First-principles data

r²SCAN predicts that Y3Si6N11 in P4bm has a vibrational entropy (50 K) of 12 J/(mol K), a vibrational entropy (100 K) of 54 J/(mol K), a vibrational entropy (200 K) of 162 J/(mol K), a vibrational entropy (298 K) of 268 J/(mol K), a vibrational entropy (600 K) of 528 J/(mol K) and a vibrational entropy (1000 K) of 758 J/(mol K).
r2SCAN+U gives Sr3CaCoO6 in R-3c a vibrational entropy (50 K) of 12 J/(mol K), a vibrational entropy (100 K) of 55 J/(mol K), a vibrational entropy (200 K) of 153 J/(mol K), a vibrational entropy (298 K) of 235 J/(mol K), a vibrational entropy (600 K) of 408 J/(mol K) and a vibrational entropy (1000 K) of 543 J/(mol K).
r2SCAN+rVV10 predicts that ordered MoTe1.5Se0.5 in P-6m2 has a vibrational entropy (50 K) of 10.5 J/(mol K), a vibrational entropy (100 K) of 33.9 J/(mol K), a vibrational entropy (200 K) of 73.8 J/(mol K), a vibrational entropy (298 K) of 100.8 J/(mol K), a vibrational entropy (600 K) of 151.5 J/(mol K) and a vibrational entropy (1000 K) of 189.3 J/(mol K).
r²SCAN gives Ga2Al2As2O9 in Pbam a vibrational entropy (50 K) of 12 J/(mol K), a vibrational entropy (100 K) of 54 J/(mol K), a vibrational entropy (200 K) of 154 J/(mol K), a vibrational entropy (298 K) of 248 J/(mol K), a vibrational entropy (600 K) of 462 J/(mol K) and a vibrational entropy (1000 K) of 642 J/(mol K).
r²SCAN predicts that NaYS2 in R-3m has a vibrational entropy (50 K) of 8.4 J/(mol K), a vibrational entropy (100 K) of 35.2 J/(mol K), a vibrational entropy (200 K) of 85.6 J/(mol K), a vibrational entropy (298 K) of 121.2 J/(mol K), a vibrational entropy (600 K) of 188.0 J/(mol K) and a vibrational entropy (1000 K) of 238.4 J/(mol K).
r²SCAN predicts that CaCu2F9 in P321 has a vibrational entropy (50 K) of 26 J/(mol K), a vibrational entropy (100 K) of 85 J/(mol K), a vibrational entropy (200 K) of 203 J/(mol K), a vibrational entropy (298 K) of 296 J/(mol K), a vibrational entropy (600 K) of 487 J/(mol K) and a vibrational entropy (1000 K) of 635 J/(mol K).
r2SCAN+rVV10 gives CrPSe4 in C2/m a vibrational entropy (50 K) of 24.6 J/(mol K), a vibrational entropy (100 K) of 70.2 J/(mol K), a vibrational entropy (200 K) of 144.0 J/(mol K), a vibrational entropy (298 K) of 196.2 J/(mol K), a vibrational entropy (600 K) of 295.2 J/(mol K) and a vibrational entropy (1000 K) of 370.8 J/(mol K).
r²SCAN predicts that CsPd2F5 in Imma has a vibrational entropy (50 K) of 38.4 J/(mol K), a vibrational entropy (100 K) of 94.4 J/(mol K), a vibrational entropy (200 K) of 185.6 J/(mol K), a vibrational entropy (298 K) of 252.0 J/(mol K), a vibrational entropy (600 K) of 381.6 J/(mol K) and a vibrational entropy (1000 K) of 481.6 J/(mol K).
r²SCAN predicts that BaLaBS4 in P2_1/m has a vibrational entropy (50 K) of 27.3 J/(mol K), a vibrational entropy (100 K) of 74.2 J/(mol K), a vibrational entropy (200 K) of 152.6 J/(mol K), a vibrational entropy (298 K) of 210.0 J/(mol K), a vibrational entropy (600 K) of 322.7 J/(mol K) and a vibrational entropy (1000 K) of 409.5 J/(mol K).
r2SCAN+rVV10 gives Tl2SnAs2S6 in P-3 a vibrational entropy (50 K) of 88 J/(mol K), a vibrational entropy (100 K) of 185 J/(mol K), a vibrational entropy (200 K) of 327 J/(mol K), a vibrational entropy (298 K) of 425 J/(mol K), a vibrational entropy (600 K) of 608 J/(mol K) and a vibrational entropy (1000 K) of 747 J/(mol K).
r²SCAN predicts that LaPS in Pnma has a vibrational entropy (50 K) of 7.5 J/(mol K), a vibrational entropy (100 K) of 27.3 J/(mol K), a vibrational entropy (200 K) of 63.6 J/(mol K), a vibrational entropy (298 K) of 89.7 J/(mol K), a vibrational entropy (600 K) of 139.5 J/(mol K) and a vibrational entropy (1000 K) of 177.3 J/(mol K).
r²SCAN predicts that Ta3Sb in Pm-3n has a vibrational entropy (50 K) of 14.0 J/(mol K), a vibrational entropy (100 K) of 50.4 J/(mol K), a vibrational entropy (200 K) of 107.6 J/(mol K), a vibrational entropy (298 K) of 145.2 J/(mol K), a vibrational entropy (600 K) of 213.2 J/(mol K) and a vibrational entropy (1000 K) of 264.0 J/(mol K).
r²SCAN predicts that RbUO3Cl in P2_1/m has a vibrational entropy (50 K) of 30.0 J/(mol K), a vibrational entropy (100 K) of 73.8 J/(mol K), a vibrational entropy (200 K) of 141.6 J/(mol K), a vibrational entropy (298 K) of 189.6 J/(mol K), a vibrational entropy (600 K) of 283.8 J/(mol K) and a vibrational entropy (1000 K) of 357.6 J/(mol K).
r2SCAN+rVV10 gives Ni2SbTe2 in P6_3/mmc a vibrational entropy (50 K) of 22.0 J/(mol K), a vibrational entropy (100 K) of 67.0 J/(mol K), a vibrational entropy (200 K) of 137.5 J/(mol K), a vibrational entropy (298 K) of 183.5 J/(mol K), a vibrational entropy (600 K) of 268.5 J/(mol K) and a vibrational entropy (1000 K) of 332.0 J/(mol K).
r²SCAN predicts that rubidium sesquioxide (Rb4(O2)3) in P1 has a vibrational entropy (50 K) of 73 J/(mol K), a vibrational entropy (100 K) of 173 J/(mol K), a vibrational entropy (200 K) of 308 J/(mol K), a vibrational entropy (298 K) of 395 J/(mol K), a vibrational entropy (600 K) of 557 J/(mol K) and a vibrational entropy (1000 K) of 682 J/(mol K).
r2SCAN+rVV10 gives Sr3BiN in P6_3/mmc a vibrational entropy (50 K) of 35.0 J/(mol K), a vibrational entropy (100 K) of 83.5 J/(mol K), a vibrational entropy (200 K) of 151.5 J/(mol K), a vibrational entropy (298 K) of 196.5 J/(mol K), a vibrational entropy (600 K) of 280.5 J/(mol K) and a vibrational entropy (1000 K) of 343.5 J/(mol K).
r2SCAN+rVV10 predicts that cinnabar-type mercury(II) telluride (HgTe) has a vibrational entropy (50 K) of 31.2 J/(mol K), a vibrational entropy (100 K) of 57.8 J/(mol K), a vibrational entropy (200 K) of 89.8 J/(mol K), a vibrational entropy (298 K) of 109.2 J/(mol K), a vibrational entropy (600 K) of 143.8 J/(mol K) and a vibrational entropy (1000 K) of 169.2 J/(mol K). When HgTe (sphalerite, F-43m) is measured, the standard entropy is 111.5 J/(mol K) (298 K).
r²SCAN predicts that DyPtAs in P6_3/mmc has a vibrational entropy (50 K) of 21.3 J/(mol K), a vibrational entropy (100 K) of 54.3 J/(mol K), a vibrational entropy (200 K) of 99.0 J/(mol K), a vibrational entropy (298 K) of 127.2 J/(mol K), a vibrational entropy (600 K) of 178.5 J/(mol K) and a vibrational entropy (1000 K) of 216.6 J/(mol K).
r²SCAN gives Zr3AlC in Cmcm a vibrational entropy (50 K) of 7.0 J/(mol K), a vibrational entropy (100 K) of 33.5 J/(mol K), a vibrational entropy (200 K) of 86.5 J/(mol K), a vibrational entropy (298 K) of 127.0 J/(mol K), a vibrational entropy (600 K) of 207.0 J/(mol K) and a vibrational entropy (1000 K) of 269.5 J/(mol K).
r²SCAN gives Ni2FeSe4 in C2/m a vibrational entropy (50 K) of 23.8 J/(mol K), a vibrational entropy (100 K) of 84.0 J/(mol K), a vibrational entropy (200 K) of 181.3 J/(mol K), a vibrational entropy (298 K) of 245.7 J/(mol K), a vibrational entropy (600 K) of 364.7 J/(mol K) and a vibrational entropy (1000 K) of 452.9 J/(mol K).
r²SCAN gives CsTlPb in Cm a vibrational entropy (50 K) of 63.0 J/(mol K), a vibrational entropy (100 K) of 109.5 J/(mol K), a vibrational entropy (200 K) of 159.6 J/(mol K), a vibrational entropy (298 K) of 189.3 J/(mol K), a vibrational entropy (600 K) of 241.5 J/(mol K) and a vibrational entropy (1000 K) of 279.6 J/(mol K).
r2SCAN+U predicts that ZnMnSi2O6 in C2/c has a vibrational entropy (50 K) of 10 J/(mol K), a vibrational entropy (100 K) of 40 J/(mol K), a vibrational entropy (200 K) of 108 J/(mol K), a vibrational entropy (298 K) of 167 J/(mol K), a vibrational entropy (600 K) of 305 J/(mol K) and a vibrational entropy (1000 K) of 422 J/(mol K).
r2SCAN+U gives MnCrF4 in P2_1/c a vibrational entropy (50 K) of 12.6 J/(mol K), a vibrational entropy (100 K) of 44.4 J/(mol K), a vibrational entropy (200 K) of 107.4 J/(mol K), a vibrational entropy (298 K) of 156.0 J/(mol K), a vibrational entropy (600 K) of 252.6 J/(mol K) and a vibrational entropy (1000 K) of 327.6 J/(mol K).
r²SCAN predicts that Eu2H3Cl in P-3m1 has a vibrational entropy (50 K) of 21.6 J/(mol K), a vibrational entropy (100 K) of 56.4 J/(mol K), a vibrational entropy (200 K) of 105.0 J/(mol K), a vibrational entropy (298 K) of 140.4 J/(mol K), a vibrational entropy (600 K) of 219.0 J/(mol K) and a vibrational entropy (1000 K) of 287.4 J/(mol K).
r²SCAN gives sodium pyrosulphate (Na2S2O7) in P-1 a vibrational entropy (50 K) of 22 J/(mol K), a vibrational entropy (100 K) of 69 J/(mol K), a vibrational entropy (200 K) of 154 J/(mol K), a vibrational entropy (298 K) of 220 J/(mol K), a vibrational entropy (600 K) of 368 J/(mol K) and a vibrational entropy (1000 K) of 495 J/(mol K). In experiments on Na2S2O7 (P-1), the standard entropy is 202.1 J/(mol K) (298 K).
r2SCAN+rVV10 gives lithium guanidinate (CH4LiN3) in P2_1/c a vibrational entropy (50 K) of 4.5 J/(mol K), a vibrational entropy (100 K) of 18.9 J/(mol K), a vibrational entropy (200 K) of 52.2 J/(mol K), a vibrational entropy (298 K) of 82.8 J/(mol K), a vibrational entropy (600 K) of 165.6 J/(mol K) and a vibrational entropy (1000 K) of 247.5 J/(mol K).
r²SCAN predicts that Li3TaO4 in P2/c has a vibrational entropy (50 K) of 6.4 J/(mol K), a vibrational entropy (100 K) of 26.4 J/(mol K), a vibrational entropy (200 K) of 83.2 J/(mol K), a vibrational entropy (298 K) of 136.0 J/(mol K), a vibrational entropy (600 K) of 255.2 J/(mol K) and a vibrational entropy (1000 K) of 352.0 J/(mol K).
r²SCAN predicts that Sc2Zr5O13 in R3 has a vibrational entropy (50 K) of 16 J/(mol K), a vibrational entropy (100 K) of 72 J/(mol K), a vibrational entropy (200 K) of 220 J/(mol K), a vibrational entropy (298 K) of 354 J/(mol K), a vibrational entropy (600 K) of 652 J/(mol K) and a vibrational entropy (1000 K) of 896 J/(mol K).
r²SCAN gives manganese(II) hexacyanoruthenate(II) (Mn2Ru(CN)6) in P-31m a vibrational entropy (50 K) of 20 J/(mol K), a vibrational entropy (100 K) of 72 J/(mol K), a vibrational entropy (200 K) of 186 J/(mol K), a vibrational entropy (298 K) of 280 J/(mol K), a vibrational entropy (600 K) of 483 J/(mol K) and a vibrational entropy (1000 K) of 651 J/(mol K).
r²SCAN predicts that AlTaO4 in C2/m has a vibrational entropy (50 K) of 3.6 J/(mol K), a vibrational entropy (100 K) of 18.0 J/(mol K), a vibrational entropy (200 K) of 56.4 J/(mol K), a vibrational entropy (298 K) of 93.6 J/(mol K), a vibrational entropy (600 K) of 178.2 J/(mol K) and a vibrational entropy (1000 K) of 249.6 J/(mol K).
r2SCAN+rVV10 predicts that RbAu3S2 in P-3m1 has a vibrational entropy (50 K) of 75.6 J/(mol K), a vibrational entropy (100 K) of 141.0 J/(mol K), a vibrational entropy (200 K) of 225.0 J/(mol K), a vibrational entropy (298 K) of 279.6 J/(mol K), a vibrational entropy (600 K) of 381.0 J/(mol K) and a vibrational entropy (1000 K) of 456.6 J/(mol K).
r2SCAN+rVV10 gives cobaltous sulfide (CoS) in C2/m a vibrational entropy (50 K) of 5.4 J/(mol K), a vibrational entropy (100 K) of 16.0 J/(mol K), a vibrational entropy (200 K) of 37.4 J/(mol K), a vibrational entropy (298 K) of 54.0 J/(mol K), a vibrational entropy (600 K) of 86.6 J/(mol K) and a vibrational entropy (1000 K) of 111.6 J/(mol K). As measured, CoS (P63/mmc) has a standard entropy of 55 J/(mol K).